Computed values

At the r2SCAN with HSE06 band edges level, Cl on O's site in orthorhombic-I ZrO2 (Pbca) (site 8c at 0.13 0.71 0.37, in the growth that favours it most) (remark: further charges may be stable) shows a formation energy at the VBM for charge state +1 of -2.08 eV and a formation energy at the VBM for charge state 0 of 2.69 eV.